First-principles data

Within MACE-MPA-0 (machine-learned potential), CsSrSb (P63/mmc, No. 194) is found to have a volume of the unit cell (Z = 2) of 234.5 Å³.
Within r2SCAN+D4, Cd2O(OH)2 (P-3m1, No. 164) is found to have a volume of the unit cell (Z = 1) of 76.65 Å³ and a volume per atom of 10.95 Å³.
CrB-type YSi (Cmcm) was studied in DFT-PBEsol, where its volume of the unit cell equals 168.5 Å³ and its number of atoms in the cell equals 8.
Within CHGNet 0.3.0 (machine-learned potential), TaVN2 (P3m1, No. 156) is found to have a volume of the unit cell of 48.13 Å³, a number of atoms in the cell of 4 and a volume per atom of 12.03 Å³.
AuSbSe2 (P3m1, No. 156) was studied in PET-OMAD-S (machine-learned potential), where its volume of the unit cell equals 115.5 Å³ and its number of formula units Z equals 1.
Within DFT-PBEsol, Sc3Cu2 (P-3m1, No. 164) is found to have a volume of the unit cell of 95.14 Å³, a number of formula units Z of 1 and a volume per atom of 19.03 Å³.
KAg3S2 (Fd-3m, No. 227) was studied in DFT-r2SCAN, where its volume of the unit cell (96 atoms) equals 2251 Å³.
Within DFT-r2SCAN, WOs7 (P-6m2) is found to have a volume of the unit cell of 113.8 Å³ and a number of atoms in the cell of 8.
Within LAK, BaMgGe (P4/nmm) is found to have a volume of the unit cell (Z = 2) of 177.6 Å³ and a volume per atom of 29.60 Å³.
GaSbNP (P3m1, No. 156) was studied in DFT-HSE06, where its volume of the unit cell equals 150.8 Å³, its number of formula units Z equals 2 and its volume per atom equals 18.85 Å³.
AgCu2NbTe4 (P-42m) was studied in DFT-r2SCAN, where its volume of the unit cell equals 228.2 Å³ and its number of atoms in the cell equals 8.
Within AM05, K2BaSnI6 (R3, No. 146) is found to have a volume of the unit cell (hexagonal axes) of 1476 Å³ and a number of formula units Z of 3.
NiPt3 (Pnma, No. 62) was studied in DFT-r2SCAN, where its volume of the unit cell equals 231.2 Å³ and its number of formula units Z equals 4.
Within DFT-PBEsol, CdAlAsSe (R3m, No. 160) is found to have a volume of the unit cell (hexagonal axes) of 302.1 Å³, a number of formula units Z of 3 and a volume per atom of 25.18 Å³.
Ca2SnBr6 (P-3m1, No. 164) was studied in r2SCAN+rVV10, where its volume of the unit cell (Z = 1) equals 294.3 Å³.
2H-niobium disulfide was studied in optB88-vdW, where its volume of the unit cell equals 116.5 Å³, its number of atoms in the cell equals 6 and its volume per atom equals 19.42 Å³.
AsGaY2N4 (Pm, No. 6) was studied in MACE-MPA-0 (machine-learned potential), where its volume of the unit cell equals 127.7 Å³, its number of formula units Z equals 1 and its volume per atom equals 15.96 Å³.
Within DFT-PBE, Ca5Ir2N6 (I4/mmm) is found to have a volume of the unit cell of 408.5 Å³ and a number of formula units Z of 2.
Ta2GeC (P63/mmc, No. 194) was studied in DFT-HSE06, where its volume of the unit cell (8 atoms) equals 112.5 Å³.
fluorite-type cobalt disilicide (Fm-3m, No. 225) was studied in PET-OMAD-S (machine-learned potential), where its volume of the unit cell equals 150.0 Å³ and its number of atoms in the cell equals 12.
Within TM, Sc2CdO4 (R3m, No. 160) is found to have a volume of the unit cell (hexagonal axes, 21 atoms) of 283.1 Å³ and a volume per atom of 13.48 Å³.
Within DFT-r2SCAN, ZrCr2SiC4 (P3m1, No. 156) is found to have a volume of the unit cell (Z = 1) of 92.26 Å³ and a volume per atom of 11.53 Å³.
silver niobate (C2/m, No. 12) was studied in DFT-r2SCAN, where its volume of the unit cell equals 570.0 Å³ and its number of atoms in the cell equals 40.
Within DFT-r2SCAN, tristrontium aluminate (I4/mmm, No. 139) is found to have a volume of the unit cell of 283.6 Å³, a number of formula units Z of 2 and a volume per atom of 12.89 Å³.
Within DFT-r2SCAN, Zr3Ti2Mn3 (R3m, No. 160) is found to have a volume of the unit cell (hexagonal axes, Z = 9) of 1297 Å³ and a volume per atom of 18.02 Å³.
Cr2Mn3In (P4/mmm, No. 123) was studied in DFT-PBEsol, where its volume of the unit cell (6 atoms) equals 73.14 Å³ and its volume per atom equals 12.19 Å³.
Pt2O3F2 (C2/m, No. 12) was studied in DFT-r2SCAN, where its volume of the unit cell (28 atoms) equals 347.5 Å³.
ZnSc2SeS3 (R-3m, No. 166) was studied in r2SCAN+D3, where its volume of the unit cell (hexagonal axes, Z = 6) equals 882.8 Å³ and its volume per atom equals 21.02 Å³.
GeSi2O6 (C2, No. 5) was studied in DFT-PBE, where its volume of the unit cell equals 245.3 Å³, its number of formula units Z equals 2 and its volume per atom equals 13.63 Å³.
calcium orthogermanate (Ama2, No. 40) was studied in MACE-MPA-0 (machine-learned potential), where its volume of the unit cell equals 392.1 Å³ and its number of atoms in the cell equals 28.
Within DFT-r2SCAN, Mg3ZnO4 (Pm-3m, No. 221) is found to have a volume of the unit cell of 75.29 Å³, a number of formula units Z of 1 and a volume per atom of 9.412 Å³.
Within r2SCAN+rVV10, CdAs (Pbca, No. 61) is found to have a volume of the unit cell of 376.6 Å³ and a number of atoms in the cell of 16.